First-principles data

r2SCAN gives Ti3Co2Pt [P4/mmm] a Fermi-level density of states g(EF) in the presence of SOC of 0.88 per eV per atom and an E_coh (SOC) of 5.28 eV per atom.
r2SCAN gives Ta5WAs2 [Immm] a Fermi-level density of states g(EF) in the presence of SOC of 0.64 per eV per atom.
r2SCAN predicts that Ta2C [Pbcn] has a Fermi-level density of states g(EF) in the presence of SOC of 0.23 per eV per atom and an E_coh (SOC) of 8.21 eV per atom. Experiment gives Ta2C (hexagonal) a cohesive energy of 8.58 eV per atom (atomization energy from thermochemical data at 298 K).
r2SCAN gives Sc2GeTe [P6_3/mmc] a Fermi-level density of states g(EF) in the presence of SOC of 0.15 per eV per atom.